Computed values

We ran MACE-MPA-0 (machine-learned potential) on BaSrLa2CoTe2O12 [R3] and found that its volume of the conventional unit cell (hexagonal axes) is 789.4 Å³ and its number of formula units Z is 3.

We ran LDA on half-Heusler ZrPdPb [F-43m] (remark: doubtful: the cell isn't fully relaxed) and found that its cell volume V (12 atoms) is 253.3 Å³.

We ran HSE03 on U2Nb [P6/mmm] and found that its cell volume (3 atoms) is 56.35 Å³ and its volume per atom is 18.78 Å³.

We ran r2SCAN+rVV10 on NiRh2Sb3 [P63/mmc] and found that its cell volume is 219.5 Å³ and its number of formula units Z is 2.

When Ca2TiRuO6 [P4/mmm] is calculated with PBE, the cell volume V (10 atoms) is 117.7 Å³ and the volume per atom is 11.77 Å³.

When LuAlO3 [R32] is calculated with PBE, the unit cell volume (hexagonal axes, 30 atoms) is 333.9 Å³.

When K2Cu2GeS4 [P2/c] is calculated with r2SCAN, the cell volume is 387.2 Å³ and the number of atoms in the cell is 18.

We ran r2SCAN-L on RuSn2 [I4/mcm] and found that its unit cell volume is 238.8 Å³ and its number of atoms in the cell is 12.

When ordered Zn0.5Cd0.5Se [Cm] is calculated with PBEsol, the conventional cell volume (16 atoms) is 403.4 Å³.

We ran r2SCAN-L on AgCuZn2 [I4/mmm] and found that its conventional cell volume (Z = 2) is 115.4 Å³.

When Ca2CdO3 [Immm] is calculated with PBEsol, the cell volume (12 atoms) is 159.2 Å³ and the volume per atom is 13.27 Å³.

We ran PBEsol on SrSbO2Cl [P21/m] and found that its unit cell volume is 208.4 Å³, its number of formula units Z is 2 and its volume per atom is 20.84 Å³.

When Mg2ZrV2O6 [Pnma] is calculated with r2SCAN+U, the cell volume V is 474.3 Å³ and the number of formula units Z is 4.

We ran r2SCAN+rVV10 on V4Ir [C2/m] and found that its volume of the unit cell (Z = 2) is 132.0 Å³.

We ran EAM (force field) on MoPd5CuAg [Fmm2] and found that its unit cell volume is 484.6 Å³ and its number of formula units Z is 4.

We ran PBE0 on Cs2Pb3Po(CO3)2F2 [R3m] and found that its unit cell volume (hexagonal axes) is 1084 Å³ and its number of atoms in the cell is 48.